Computed values

ZnO(000-1)/Ti₂AlC interface
functional: r2SCAN with HSE06 band edges
remark: this method failed its lab check
electron Schottky barrier: -1.08 eV
hole Schottky barrier: 3.58 eV